Q: What does r2SCAN give for Zn$_2$MgCa$_2$ (Cmmm)?
A: The lightness (L*) is 87, the a* is -4, the yellowness (b*) is 8 and the metric chroma C*$_{ab}$ is 9.

Task: estimate the r²SCAN+U result for CaVF6 (C2/m).
Answer: DOS effective mass m$_d$* of the conduction band 11 m_e, N$_C$ (300 K) 9.4e+20 cm^-3, E(next same-spin CB) − E(lowest CB) 0.00 eV, energy of the opposite-spin conduction band minimum above the CBM 0.72 eV, hole mass 26 m_e and hole DOS mass m$_{dh}$ 19 m_e

Q: What does PBEsol give for Al$_3$Co$_4$Si (P4/mmm)?
A: The formation energy is -0.63 eV atom⁻¹.

Q: What does r2SCAN give for YPdCuGa2 (I-4m2)?
A: The Fermi-level density of states is 0.56 per eV per atom.

Task: estimate the HSEsol result for Sc6YBiO12 (R-3).
Answer: lowest zone-center optical phonon frequency (negative if imaginary) 20.59 cm^-1

Task: estimate the r²SCAN shifted to the HSE06 gap result for W$_2$AmCsO$_8$ (C2/c).
Answer: direct absorption onset at α = 1 μm⁻¹ 3.40 eV, calculated E$_{onset}$ − E$_g$ 0.07 eV, direct absorption onset at α = 10 μm⁻¹ 5.41 eV, absorption coefficient at 589 nm from direct transitions 0.00 per μm and ideal solar cell efficiency for a 0.5 μm thick absorber with direct absorption only 1.4 %

Task: estimate the HISS+SOC result for PbHgK$_2$O$_4$ (P2/m) (remark: without LO-TO splitting).
Answer: highest optical phonon frequency at Γ 520 cm^-1

Task: estimate the r²SCAN+rVV10 result for trigonal praseodymium(III) oxide (0001) with a tetragonal magnesium fluoride (110) overlayer.
Answer: work of separation (WoS) 1.12 J m-2, shortest interfacial contact distance 1.98 Å and interface dipole potential 0.920 eV